DFT results

* tetragonal Li7O2I3 (I4/mmm, #139), keeping the Li7O2Br3 lattice: PET-OMat-S (machine-learned potential) frequency of the lowest Γ-point optical mode (negative values denote imaginary frequencies) 50.15 cm-1
* rhombohedral MnB2GeO6 (R-3, #148), spin-unpolarized: r2SCAN meta-GGA average volume per atom 8 Å³ per atom